LaPb₃(100) on SrZrN₂(10-14) was studied in r²SCAN+rVV10 with HSE06 band edges (remark: this method failed a lab check: a barrier's change between two metals on one substrate), where its Schottky barrier height for electrons equals -0.140 eV and its Schottky barrier height for holes equals 1.29 eV.
Ho on AlGaN2(10-10) was studied in r²SCAN with HSE06 band edges (remark: this method failed its lab check; 4f levels left out), where its Schottky barrier height for electrons equals 1.52 eV and its Schottky barrier height for holes equals 2.66 eV.
ScPt₃(110) on CrN(100) was studied in r²SCAN+rVV10 with HSE06 band edges (remark: this method failed a lab check: a barrier's change between two metals on one substrate), where its Schottky barrier height for electrons equals 0.37 eV and its Schottky barrier height for holes equals 1.25 eV.
Within r²SCAN+rVV10 with HSE06 band edges, WSi₂(001) on Rb₂TeCl₆(100) (remark: this method failed a lab check: a barrier's change between two metals on one substrate) is found to have a Schottky barrier height for electrons of 1.03 eV and a Schottky barrier height for holes of 2.05 eV.
Within r²SCAN+rVV10 with HSE06 band edges, TaS₂(0001) on CrN(100) (remark: this method failed a lab check: a barrier's change between two metals on one substrate) is found to have a Schottky barrier height for electrons of 0.799 eV and a Schottky barrier height for holes of 0.820 eV.
amorphous Hf₀.₇Sr₀.₃O₁.₇ on a 4H-SiC substrate was studied in r²SCAN with hybrid band edges (remark: a learned potential made the glass; this method failed a lab check: barrier for electrons), where its conduction band offset (insulator relative to the semiconductor) equals 0.411 eV.
P21/c MoO2(010) on F-43m GaP(110) was studied in r²SCAN+rVV10 with HSE06 band edges (remark: this method failed a lab check: a barrier's change between two metals on one substrate), where its Schottky barrier height for electrons equals 1.28 eV and its Schottky barrier height for holes equals 0.93 eV.
Within r²SCAN+rVV10 with HSE06 band edges, WSe₂ monolayer contacted by Re(10-10) (remark: this method failed a lab check: a barrier's change between two contacts, against spectra) is found to have a Schottky barrier height for electrons of 0.753 eV and a Schottky barrier height for holes of 0.996 eV.
Within r²SCAN with HSE06 band edges, an ErAu₂ contact to 3C-SiC(100) (remark: this method failed its lab check; 4f levels left out) is found to have a Schottky barrier height for electrons of 0.52 eV and a Schottky barrier height for holes of 1.71 eV.
Ta(110) on CdTe(110) was studied in r²SCAN+rVV10 with HSE06 band edges (remark: this method failed a lab check: a barrier's change between two metals on one substrate), where its Schottky barrier height for electrons equals -0.27 eV and its Schottky barrier height for holes equals 1.56 eV.
Within r²SCAN+rVV10 with HSE06 band edges, Pt₃Sn(111)/WO₃(−101) is found to have a Schottky barrier height for electrons of 0.0632 eV.
When Cu on Al2O3 (amorphous) is measured, the Schottky barrier for electrons is 3.6 eV (ALD film on (100) Si, not crystallized, internal photoemission). Cu(111)/corundum-type Al₂O₃(0001) was studied in r²SCAN+rVV10 with HSE06 band edges, where its Schottky barrier height for electrons equals 5.09 eV.